Computed values

r2SCAN+rVV10 predicts that La4N2Te3 (C2/m) has an upper limit of the phonon spectrum of 564 cm-1, a highest zone-center longitudinal optical phonon frequency of 560 cm-1, an arithmetic mean of the phonon frequencies of 170 cm-1, a Debye temperature from the mean phonon frequency of 327 K, a largest gap in the vibrational density of states (VDOS) of 70 cm-1 and a zero-point energy of 31.7 meV/atom.

r2SCAN meta-GGA gives LaNi4B (P6/mmm) an upper limit of the phonon spectrum of 581 cm-1, an arithmetic mean of the phonon frequencies of 225 cm-1, a Debye temperature from the mean phonon frequency of 432 K, a largest gap in the vibrational density of states (VDOS) of 191 cm-1, a zero-point energy of 41.9 meV/atom and a specific isochoric heat capacity c_v at T = 298 K of 0.345 J g⁻¹ K⁻¹.

r2SCAN meta-GGA gives SrRuO4 (I4_1/amd) an upper limit of the phonon spectrum of 878 cm-1, an arithmetic mean of the phonon frequencies of 318 cm-1, a Debye temperature from the mean phonon frequency of 609 K, a largest gap in the vibrational density of states (VDOS) of 418 cm-1, a zero-point energy of 59.1 meV/atom and a specific isochoric heat capacity c_v at T = 298 K of 0.471 J g⁻¹ K⁻¹.

r2SCAN meta-GGA predicts that yttrium oxyorthogermanate (Y2GeO5) (Pnma) has an upper limit of the phonon spectrum of 839 cm-1, a highest zone-center longitudinal optical phonon frequency of 839 cm-1, an arithmetic mean of the phonon frequencies of 362 cm-1, a Debye temperature from the mean phonon frequency of 694 K, a largest gap in the vibrational density of states (VDOS) of 27 cm-1 and a zero-point energy of 67.3 meV/atom.

r2SCAN+rVV10 gives Ba(OH)2·H2O (Pmc2_1) an upper limit of the phonon spectrum of 3762 cm-1, a highest zone-center longitudinal optical phonon frequency of 3762 cm-1, an arithmetic mean of the phonon frequencies of 950 cm-1, a Debye temperature from the mean phonon frequency of 1822 K, a largest gap in the vibrational density of states (VDOS) of 1107 cm-1 and a zero-point energy of 176.6 meV/atom.

r2SCAN meta-GGA predicts that CaIrBO5 (P-1) (remark: has imaginary modes; may be too low, without LO-TO splitting) has an upper limit of the phonon spectrum of 942 cm-1.

r2SCAN+U predicts that Ba2CaCr2O6 (I4/mmm) has an upper limit of the phonon spectrum of 659 cm-1, a highest zone-center longitudinal optical phonon frequency of 634 cm-1, an arithmetic mean of the phonon frequencies of 297 cm-1, a Debye temperature from the mean phonon frequency of 570 K, a largest gap in the vibrational density of states (VDOS) of 0 cm-1 and a zero-point energy of 55.2 meV/atom.

r2SCAN meta-GGA predicts that rubidium niobate (RbNbO3) (P4mm) has an upper limit of the phonon spectrum of 915 cm-1, a highest zone-center longitudinal optical phonon frequency of 914 cm-1, an arithmetic mean of the phonon frequencies of 316 cm-1, a Debye temperature from the mean phonon frequency of 606 K, a largest gap in the vibrational density of states (VDOS) of 66 cm-1 and a zero-point energy of 58.7 meV/atom.